Calculated properties

Calculations on a vacant oxygen site in cubic Ba2ZrTiO6 (barium zirconium titanium oxide) [Fm-3m, no. 225] (growth conditions most conducive to defect formation) with r2SCAN with HSE06 band edges yield a formation energy in the +2 charge state with the Fermi level at the valence band maximum of -6.05 eV and a formation energy in the +1 charge state with the Fermi level at the valence band maximum of -2.37 eV.

With r2SCAN with HSE06 band edges, we obtain for a tin antisite on the tellurium site in cubic SnTe3O8 [Ia-3, no. 206] (growth conditions most conducive to defect formation) (remark: further charges may be stable) a formation energy in the 0 charge state with the Fermi level at the valence band maximum of 2.64 eV, a formation energy in the -1 charge state with the Fermi level at the valence band maximum of 5.13 eV and a formation energy in the -2 charge state with the Fermi level at the valence band maximum of 7.99 eV.

With r2SCAN with HSE06 band edges, we obtain for Se vacancy in Cu2SiSeS2 [Imm2] (in the growth that favours it most) (remark: further charges may be stable) a formation energy in the -1 charge state with the Fermi level at the valence band maximum of 3.31 eV and a formation energy in the -2 charge state with the Fermi level at the valence band maximum of 3.63 eV.

Calculations on a copper antisite on the strontium site in tetragonal SrCu2O4 (strontium copper oxide) [I41/a, no. 88] (at the chemical potentials of the host's decomposition phases) with r2SCAN with HSE06 band edges (remark: further charges may be stable) yield a formation energy in the +2 charge state with the Fermi level at the valence band maximum of 1.98 eV, a formation energy in the 0 charge state with the Fermi level at the valence band maximum of 2.35 eV and a formation energy in the -1 charge state with the Fermi level at the valence band maximum of 4.18 eV.

With r2SCAN+rVV10 with HSE06 band edges, we obtain for a vacant lead site in massicot (lead monoxide) (growth conditions most conducive to defect formation) a formation energy in the +3 charge state with the Fermi level at the valence band maximum of 0.48 eV, a formation energy in the 0 charge state with the Fermi level at the valence band maximum of 3.10 eV and a formation energy in the -2 charge state with the Fermi level at the valence band maximum of 4.55 eV.

Calculations on the fluorine interstitial in 4H-silicon carbide [P63mc, no. 186] (growth conditions most conducive to defect formation) with r2SCAN with HSE06 band edges yield a formation energy in the +1 charge state with the Fermi level at the valence band maximum of 4.75 eV and a formation energy in the -1 charge state with the Fermi level at the valence band maximum of 6.74 eV.

With r2SCAN with HSE06 band edges, we obtain for arsenic-site germanium in triclinic FeSi4As4 [P1, no. 1] (1a site, fractional coordinates 0.33, 0.23, 0.77, growth limit where the defect forms most readily) (remark: further charges may be stable) a formation energy in the 0 charge state with the Fermi level at the valence band maximum of 0.94 eV and a formation energy in the -1 charge state with the Fermi level at the valence band maximum of 1.79 eV.

Calculations on nitrogen-site silicon in trigonal Hf2(CN2)N2 [P-3m1, no. 164] (Wyckoff 2c, x = 0, y = 0, z = 0.15, at equilibrium with the competing phases the host would decompose into) with r2SCAN with HSE06 band edges (remark: further charges may be stable) yield a formation energy in the +3 charge state with the Fermi level at the valence band maximum of 3.21 eV, a formation energy in the +2 charge state with the Fermi level at the valence band maximum of 4.69 eV, a formation energy in the +1 charge state with the Fermi level at the valence band maximum of 5.43 eV, a formation energy in the 0 charge state with the Fermi level at the valence band maximum of 7.48 eV and a formation energy in the -1 charge state with the Fermi level at the valence band maximum of 9.67 eV.

Calculations on a vacant nitrogen site in orthorhombic Ca4PdN2 (calcium palladium nitride) [Cmcm, no. 63] (growth conditions most conducive to defect formation) with r2SCAN with HSE06 band edges (remark: further charges may be stable) yield a formation energy in the +3 charge state with the Fermi level at the valence band maximum of -0.38 eV, a formation energy in the +2 charge state with the Fermi level at the valence band maximum of -0.65 eV and a formation energy in the +1 charge state with the Fermi level at the valence band maximum of -0.33 eV.

Calculations on a vacant magnesium site in trigonal BaCa2MgSi2O8 [P-3, no. 147] (growth conditions most conducive to defect formation) with r2SCAN with HSE06 band edges yield a formation energy in the +2 charge state with the Fermi level at the valence band maximum of 3.30 eV, a formation energy in the -1 charge state with the Fermi level at the valence band maximum of 5.26 eV and a formation energy in the -2 charge state with the Fermi level at the valence band maximum of 7.01 eV.

Calculations on germanium-site antimony in orthorhombic Y4GeO8 [Pnma, no. 62] (growth conditions most conducive to defect formation) with r2SCAN with HSE06 band edges yield a formation energy in the -1 charge state with the Fermi level at the valence band maximum of 4.05 eV.

With r2SCAN+rVV10 with HSE06 band edges, we obtain for interstitial H in Zn3BeTe4 [I-42m] (in the growth that favours it most) a formation energy in the +1 charge state with the Fermi level at the valence band maximum of 1.35 eV, a formation energy in the 0 charge state with the Fermi level at the valence band maximum of 2.83 eV and a formation energy in the -1 charge state with the Fermi level at the valence band maximum of 3.04 eV.

With r2SCAN with HSE06 band edges, we obtain for titanium-site iron in rhombohedral PZT 50/50 (Pb2ZrTiO6) [R3m, no. 160] (growth conditions most conducive to defect formation) (remark: further charges may be stable) a formation energy in the 0 charge state with the Fermi level at the valence band maximum of 1.08 eV, a formation energy in the -1 charge state with the Fermi level at the valence band maximum of 1.95 eV, a formation energy in the -2 charge state with the Fermi level at the valence band maximum of 4.97 eV and a formation energy in the -3 charge state with the Fermi level at the valence band maximum of 8.99 eV.

With r2SCAN+rVV10 with HSE06 band edges, we obtain for Ni on Ge's site in GeSb2Te4 [R3m] (in the growth that favours it most) a formation energy in the -2 charge state with the Fermi level at the valence band maximum of 1.44 eV.

Calculations on arsenic-site sulfur in tetragonal MgAs4 (magnesium arsenide) [P41212, no. 92] (8b (0.02 0.9 0.13), allowed μ_i giving the lowest defect E_form) with r2SCAN with HSE06 band edges yield a formation energy in the +1 charge state with the Fermi level at the valence band maximum of 1.01 eV, a formation energy in the 0 charge state with the Fermi level at the valence band maximum of 1.95 eV and a formation energy in the -1 charge state with the Fermi level at the valence band maximum of 3.24 eV.

Calculations on oxygen-site chlorine in monoclinic C16H6O8Pb2 [C2/m, no. 12] (8j site at (0.2, 0.19, 0.79), in equilibrium with the host's decomposition products) with r2SCAN+rVV10 with HSE06 band edges yield a formation energy in the 0 charge state with the Fermi level at the valence band maximum of 2.96 eV and a formation energy in the -1 charge state with the Fermi level at the valence band maximum of 6.91 eV.

Calculations on zinc-site aluminum in monoclinic Cu6Zn3Sn3Se4S8 [Cm, no. 8] (2a site, fractional coordinates 0.18, 0, 0.84, growth limit where the defect forms most readily) with r2SCAN with HSE06 band edges yield a formation energy in the +1 charge state with the Fermi level at the valence band maximum of 0.07 eV and a formation energy in the 0 charge state with the Fermi level at the valence band maximum of 0.98 eV.

Calculations on a tin antisite on the antimony site in trigonal BiSnSbO6 [P-31c, no. 163] (growth conditions most conducive to defect formation) with r2SCAN with HSE06 band edges yield a formation energy in the 0 charge state with the Fermi level at the valence band maximum of 2.02 eV.

Calculations on interstitial H in Mg2SeS [P3m1] (in the growth that favours it most) with r2SCAN with HSE06 band edges yield a formation energy in the +1 charge state with the Fermi level at the valence band maximum of -0.21 eV, a formation energy in the 0 charge state with the Fermi level at the valence band maximum of 2.79 eV and a formation energy in the -1 charge state with the Fermi level at the valence band maximum of 4.37 eV.

With r2SCAN with HSE06 band edges, we obtain for fluorine-site oxygen in orthorhombic Na4AgF5 (sodium silver fluoride) [Immm, no. 71] (Wyckoff position 2d (0.5, 0, 0.5), growth conditions most favorable for the defect) (remark: further charges may be stable) a formation energy in the 0 charge state with the Fermi level at the valence band maximum of 1.64 eV and a formation energy in the -1 charge state with the Fermi level at the valence band maximum of 3.97 eV.

Calculations on F on Se's site in MgZnTeSe [R3m] (in the growth that favours it most) with r2SCAN+rVV10 with HSE06 band edges (remark: further charges may be stable) yield a formation energy in the +1 charge state with the Fermi level at the valence band maximum of 0.63 eV and a formation energy in the -1 charge state with the Fermi level at the valence band maximum of 3.73 eV.

Calculations on the nitrogen self-interstitial in monoclinic ordered Sc0.25Al0.75N [Cm, no. 8] (growth conditions most conducive to defect formation) with r2SCAN with HSE06 band edges yield a formation energy in the 0 charge state with the Fermi level at the valence band maximum of 4.24 eV, a formation energy in the -1 charge state with the Fermi level at the valence band maximum of 6.89 eV, a formation energy in the -2 charge state with the Fermi level at the valence band maximum of 11.34 eV and a formation energy in the -3 charge state with the Fermi level at the valence band maximum of 15.65 eV.

With r2SCAN+rVV10 with HSE06 band edges, we obtain for germanium-site aluminum in monoclinic LaInGeS4 [P21, no. 4] (growth conditions most conducive to defect formation) a formation energy in the +1 charge state with the Fermi level at the valence band maximum of 0.31 eV, a formation energy in the 0 charge state with the Fermi level at the valence band maximum of 0.58 eV and a formation energy in the -1 charge state with the Fermi level at the valence band maximum of 1.19 eV.

With r2SCAN+rVV10 with HSE06 band edges, we obtain for In on Cd's site in HgCdS2 [Pna21] (in the growth that favours it most) a formation energy in the +1 charge state with the Fermi level at the valence band maximum of -1.07 eV and a formation energy in the 0 charge state with the Fermi level at the valence band maximum of 0.25 eV.